Within DFT-r2SCAN, intermetallic SrLaAg₃ (Cmcm) is found to have a shear modulus of 16.2 GPa, an elastic modulus (E) of 43.4 GPa, a Poisson's ratio of 0.34, a ρ of 6.60 g/cm³, a bulk modulus (K) of 42.5 GPa and a universal elastic anisotropy index of 0.47.
Cu₂HgSnTe₂Se₂ (C2) was studied in r²SCAN+rVV10, where its shear modulus equals 20 GPa and its elastic modulus (E) equals 55 GPa.